DFT results

We ran r2SCAN+rVV10 with HSE06 band edges on S vacancy in Bi2Se2S (Pnma) (in the growth that favours it most) and found that its E_f(q = +2, EF = E_VBM) is -1.27 eV, its E_f(q = +1, EF = E_VBM) is 0.07 eV, its E_f(q = 0, EF = E_VBM) is 1.09 eV, its E_f(q = -1, EF = E_VBM) is 2.51 eV and its E_f(q = -2, EF = E_VBM) is 3.55 eV. When Cd1 Hg3 Se2 Te2 (R3m, no. 160) is calculated with DFT (PBEsol) (remark: without LO-TO splitting), the top zone-centre optical mode is 166 1/cm. When lithium tungstate (Li2WO4) (R-3, no. 148) is calculated with DFT (r2SCAN), the hole polaron coupling constant (Froehlich alpha) is 7.54 and the average LO phonon energy is 77 meV. When In1 Sr2 (P31m, no. 157) is calculated with DFT (r2SCAN), the lattice parameter a is 9.581 Å and the length of lattice vector c is 4.559 Å. When GaAlSb2 (I-42d) is calculated with r2SCAN+rVV10, the specific heat capacity at 300 K is 0.274 kJ/(kg K). When Ti2Ni9Pd (P4/mmm) is calculated with DFT (r2SCAN), the Vzz(Ti) is -0.02 ×10²¹ V/m², the Vzz(Pd) is -1.50 ×10²¹ V/m², the (Vxx − Vyy)/Vzz at the Pd site is 0.00, the Pd quadrupolar coupling constant CQ (absolute value) is 23.9 MHz and the highest NQR transition frequency for Pd is 7.17 MHz. When a random substitutional alloy of Al0.25Sc0.75B2 (P6/mmm, no. 191) is calculated with DFT (r2SCAN), the ΔH_mix is -2.6 meV/atom, the solid-solution interaction parameter W is -0.041 eV per shared site, the theoretical density is 3.56 g/cm³ and the V/V_Vegard − 1 is 0.1 %. When Cl2 S1 Sr2 (R-3m, no. 166) is calculated with DFT-LDA, the lowest optical-branch frequency at the BZ center (negative for an imaginary mode) is 80.91 1/cm. When C14H14O2S2 (C2/c, no. 15) is calculated with r2SCAN+rVV10, the avg. Bader charge (C) is 0.10 e, the avg. Bader charge (H) is 0.06 e, the avg. Bader charge (O) is -1.16 e and the avg. Bader charge (S) is 0.09 e. When a random substitutional alloy of Cd0.932Ge0.068Se (P63mc, no. 186) is calculated with r2SCAN+rVV10, the average volume per atom is 28 Å^3/atom. We ran hybrid DFT (HSE06) on Ag1 Ca1 Sb1 (P-62m, no. 189) and found that its theoretical direct band gap is 0.09 eV and its theoretical energy gap including spin-orbit interaction is 0.00 eV. When Ga1 Nb3 O24 P6 (R3, no. 146) is calculated with DFT (r2SCAN), the 298 K rms displacement ⟨u_c²⟩^(1/2) of gallium atoms is 0.077 Å, the root mean square atomic displacement (Ga, ⊥ c, 298 K) is 0.072 Å, the 298 K rms displacement ⟨u_c²⟩^(1/2) of niobium atoms is 0.067 Å, the root mean square atomic displacement (Nb, ⊥ c, 298 K) is 0.063 Å, the 298 K rms displacement ⟨u_c²⟩^(1/2) of phosphorus atoms is 0.078 Å and the root mean square atomic displacement (P, ⊥ c, 298 K) is 0.071 Å. When Ag2 Dy1 S4 Tb1 (Cmm2, no. 35) is calculated with DFT (r2SCAN), the electron density-of-states effective mass is 0.50 m_0, the Nc at 300 K is 8.8e+18 cm⁻³, the splitting between the lowest and second-lowest conduction bands is 0.19 eV, the hole effective mass is 0.73 m_0, the density of states effective mass of holes is 0.71 m_0 and the valence-band effective DOS at 300 K is 1.5e+19 cm⁻³. We ran r2SCAN+rVV10 with HSE06 band edges on Nb21S8 (110) deposited on CaI2 (0001) (remark: this method failed a lab check: a barrier's change between two metals on one substrate) and found that its electron injection barrier is 0.563 eV and its hole injection barrier is 3.72 eV. We ran DFT (r2SCAN) on Ag1 Ba3 O6 Pd1 (R-3c, no. 167) and found that its magnetization is 0.066 T and its P(EF) is -95 %. We ran DFT-LDA on gallium tantalate (GaTaO4) (Cmmm, no. 65) and found that its electron effective mass is 0.59 m_0. We ran DFT (r2SCAN) on Au4 Mg1 Zr1 (Cmmm, no. 65) (remark: metallic, and in good metals electrons carry most of the heat) and found that its ratio of bulk to shear moduli (K/G) is 2.97, its vl is 3.79 km/s, its sound velocity vT (shear mode) is 1.83 km/s, its vm is 2.05 km/s, its Debye characteristic temperature is 233 K and its minimum lattice contribution to the thermal conductivity is 0.60 W/(m K). When chromium uranate (CrUO4) (Pbcn, no. 60) is calculated with DFT (r2SCAN), the theoretical density is 8.04 g/cm³, the decomposition energy (negative if stable) is -31 meV/atom and the cohesive energy (E_coh) is 6.49 eV per atom. We ran DFT (r2SCAN) on SrAuZnGa2 (I-4m2) and found that its plasma frequency ωp is 5.89 eV, its root-mean-square Fermi velocity is 8.13 ×10⁵ m/s, its product of resistivity and mean free path is 12.1 ×10⁻¹⁶ Ω m², its smallest principal plasma frequency is 5.80 eV, its largest intraband plasma frequency is 6.05 eV and its ρλ product along the best axis is 11.8 ×10⁻¹⁶ Ω m². When Al14 Ta1 (P42/mnm, no. 136) is calculated with DFT (r2SCAN), the plasma frequency ωp is 4.66 eV, the root-mean-square Fermi velocity is 6.31 ×10⁵ m/s, the product of resistivity and mean free path is 15.5 ×10⁻¹⁶ Ω m², the smallest principal plasma frequency is 4.08 eV, the largest intraband plasma frequency is 5.64 eV and the ρλ product along the best axis is 10.5 ×10⁻¹⁶ Ω m². We ran r2SCAN + spin-orbit coupling on n-type carriers in niobium pentoxide (Nb2O5) (P21/m, no. 11) and found that its thermopower at 600 K for a doping level of 1e+18 cm⁻³ is -691 μV K⁻¹, its thermopower at 600 K for a doping level of 1e+19 cm⁻³ is -493 μV K⁻¹, its thermopower at 600 K for a doping level of 1e+20 cm⁻³ is -296 μV K⁻¹ and its thermopower at 600 K for a doping level of 1e+21 cm⁻³ is -110 μV K⁻¹. When the (0 1 0) facet of nickel chromate (NiCrO4) (Cmcm, no. 63) (terminated by 2 O, with Cr beneath, from the bulk band edges) is calculated with r2SCAN+U, the valence band maximum below the vacuum level is 8.8 eV. We ran DFT (r2SCAN) on Sc2ZrFe (Imm2) and found that its Sc 3d orbital occupancy per atom is 1.8, its EF-referenced center of mass of the occupied Sc 3d partial DOS is -1.26 eV, its Zr 4d orbital occupancy per atom is 3.4, its EF-referenced center of mass of the occupied Zr 4d partial DOS is -1.50 eV, its Fe 3d orbital occupancy per atom is 7.0 and its EF-referenced center of mass of the occupied Fe 3d partial DOS is -1.61 eV. When PaVO4F (C2/m) is calculated with r2SCAN shifted to the HSE06 gap, the long-wavelength index of refraction is 2.10, the ε∞ is 4.43, the optical constant n at 589 nm is 2.30, the birefringence in the long-wavelength limit is 0.041, the refractive-index anisotropy at 589 nm is 0.135 and the threshold energy for direct absorption of 1 per micrometer is 2.54 eV.